formula & symmetry & method & result \\
\hline
FeAgI$_4$ & C2, no. 5 & PET-OMat-S (machine-learned potential) & unit cell volume (12 atoms) 520.2 Å³ \\
ordered Si$_{0.5}$Ge$_{0.5}$ & R$\bar{3}$m, no. 166 & MACE-MPA-0 (machine-learned potential) & unit cell volume (hexagonal axes, 12 atoms) 260.9 Å³ \\
Ag7Al & Fm-3m & AM05 & cell volume V 525.9 Å³; number of formula units Z 4; volume per atom 16.44 Å³ \\
Zn8Ga15AlGe8N32 & I-4 & r2SCANh & unit cell volume 1437 Å³; number of formula units Z 2 \\
LiKO & P4/nmm, no. 129 & HSE & cell volume (Z = 2) 106.9 Å³; volume per atom 17.82 Å³ \\
C$_6$H$_4$O$_2$NCl & P$\bar{1}$, no. 2 & r2SCAN+rVV10 & conventional cell volume 296.8 Å³; number of atoms in the cell 28 \\
HfGeN$_2$ & P4/nmm, no. 129 & MACE-MPA-0 (machine-learned potential) & volume of the conventional unit cell (8 atoms) 107.6 Å³ \\
Al$_2$GaAs$_3$ & I$\bar{4}$m2, no. 119 & GGA-PBEsol & cell volume V 274.2 Å³; number of formula units Z 2 \\
Au$_4$Nb & C2/m, no. 12 & BEEF-vdW & cell volume (10 atoms) 182.1 Å³; volume per atom 18.21 Å³ \\
ZnRh$_2$W & P4/mmm, no. 123 & r²SCAN & volume of the unit cell (Z = 1) 55.96 Å³; volume per atom 13.99 Å³ \\
Bi$_5$La$_8$Te & I$\bar{4}$, no. 82 & r²SCAN & volume of the conventional unit cell 960.7 Å³; number of formula units Z 2 \\
V5Zn & Cmmm & GGA-PBEsol & cell volume V 156.0 Å³; number of formula units Z 2 \\
AgSe & C2/c, no. 15 & GGA-PBEsol & volume of the conventional unit cell 170.4 Å³; number of formula units Z 4; volume per atom 21.30 Å³ \\
Hf4Zr4SiCN6 & P2/m & MACE-MPA-0 (machine-learned potential) & unit cell volume 205.3 Å³; number of formula units Z 1 \\
BaSrCd2Zn2 & P-3m1 & GGA-PBEsol & cell volume V 167.4 Å³; number of formula units Z 1; volume per atom 27.91 Å³ \\
C$_{10}$H$_8$N$_2$S$_2$ & C222$_1$, no. 20 & r2SCAN+rVV10 & conventional cell volume (88 atoms) 941.6 Å³; volume per atom 10.70 Å³ \\
PbBe$_2$SiP$_4$ & I$\bar{4}$, no. 82 & r²SCAN & conventional cell volume 299.0 Å³; number of formula units Z 2 \\
Ba3Al2GeSi & C2/m & r²SCAN & conventional cell volume (28 atoms) 890.5 Å³ \\
Al$_3$Mn & I4/mmm, no. 139 & r²SCAN & unit cell volume (8 atoms) 115.0 Å³ \\
TiKCsS$_3$ & C2/c, no. 15 & r2SCAN+rVV10 & unit-cell volume 687.4 Å³; number of formula units Z 4 \\
Ti$_2$HfSe$_6$ & R$\bar{3}$, no. 148 & r2SCAN+D3(BJ) & cell volume (hexagonal axes) 620.3 Å³; number of formula units Z 3 \\
AlTi & I4$_1$/amd, no. 141 & GGA-PBEsol & unit-cell volume 127.7 Å³; number of formula units Z 4; volume per atom 15.96 Å³ \\
zinc-blende HgO & - & GGA-PBE & unit-cell volume (Z = 4) 150.7 Å³ \\
Ga3VO6 & Cm & r2SCAN+U & unit cell volume (20 atoms) 213.8 Å³; volume per atom 10.69 Å³ \\